Calculated properties

Task: estimate the r2SCAN+rVV10 result for tetragonal Hf<sub>2</sub>TiSiO<sub>8</sub> (space group I-4).
Answer: volume 10 Å³/atom

Experiment gives unstrained SiC (phase not stated) a static permittivity of 9.7 (298 K).
Q: What does GGA-PBE give for wurtzite silicon carbide (uniaxial strain ∥ [1-100]: -3%)?
A: The static dielectric constant is 10.

Task: estimate the r2SCAN meta-GGA result for orthorhombic SrGeOS<sub>2</sub> (space group P2<sub>1</sub>2<sub>1</sub>2<sub>1</sub>).
Answer: net magnetic moment 0.0 μB/atom

Task: estimate the GGA-PBEsol result for rock-salt BaS (space group Fm-3m) (-0.8% biaxial strain in the (110) plane).
Answer: shear modulus (Hill average) 26.90 GPa, Young's modulus (Hill average) 68.14 GPa, energy relative to the unstrained cell 1.332 meV/atom, mean in-plane stress, positive in tension -0.719 GPa and Poisson's ratio (Hill average) 0.267

Q: What does B3LYP-D3(BJ) saddle energies with OrbMol vibrations in transition-state theory and a hole-coating simulation give for GeH(NMe2)3, 120 °C?
A: The log10 of the exposure that coats the hole, in Pa·s is 1.66 and the log10 of the slower surface's coated share is -9.98.

Task: estimate the HSE06 hybrid DFT result for monoclinic Mg<sub>4</sub>H<sub>7</sub>F (space group Cm).
Answer: calculated band gap 5.7 eV

Q: What does TPSS give for Nb2W2Mo (space group Cm) (-3% biaxial strain in the (001) plane)?
A: The calculated band gap is 0.0 eV.

Q: What does HSE06 hybrid DFT give for trigonal potassium hexafluoroplumbate (K<sub>2</sub>PbF<sub>6</sub>) (space group P31c)?
A: The calculated band gap is 5.5 eV.

Task: estimate the r2SCAN meta-GGA result for tetragonal Li<sub>2</sub>Mn<sub>4</sub>CdP<sub>4</sub> (space group P-4m2).
Answer: formation energy -0.6 eV/atom

Q: What does r2SCAN meta-GGA give for trigonal MgCd<sub>7</sub>O<sub>8</sub> (space group P3m1)?
A: The formation energy is -1.4 eV/atom.

Q: What does PBE+U give for AgCoF5 (space group C2/c)?
A: The net magnetic moment is 0.0 μB/atom.

Q: What does GGA-PBEsol give for GaAl2As2Sb (space group I-4m2) (remark: doubtful)?
A: The mean electronic relative permittivity is 12.48, the mean lattice thermal conductivity at 300 K is 26.84 W/(m K), the lattice thermal conductivity across the c axis at 300 K is 30.22 W/(m K), the lattice thermal conductivity along the c axis at 300 K is 20.08 W/(m K), the mean lattice thermal conductivity at 300 K with a single isotope of each element is 27.22 W/(m K) and the long-wavelength refractive index (mean over directions) is 3.533.

Q: What does r2SCAN meta-GGA give for hexagonal SrZrN<sub>2</sub> (space group P6<sub>3</sub>/mmc) (remark: without LO-TO splitting)?
A: The highest zone-center phonon frequency is 605 cm-1.

Q: What does r2SCAN+rVV10 give for the neutral V<sub>Pt</sub> defect (site 3 of 4) in trigonal PtSSe (space group P3m1) (supercell size: 36 atoms, reference: pure elements) (remark: doubtful: it relaxed to a cell whose proportions differ from the given one's by over 8%)?
A: The formation energy is 3.8 eV.

Q: What does r2SCAN meta-GGA give for orthorhombic IrOsO<sub>4</sub> (space group Cmmm)?
A: The density is 11.61 g/cm³, the cohesive energy is 5.47 eV/atom and the states at Fermi level is 0.187 per eV per atom.

Q: What does r2SCAN meta-GGA give for trigonal Cs<sub>2</sub>Pb<sub>2</sub>Si<sub>2</sub>O<sub>7</sub> (space group P-3m1)?
A: The calculated band gap is 3.8 eV.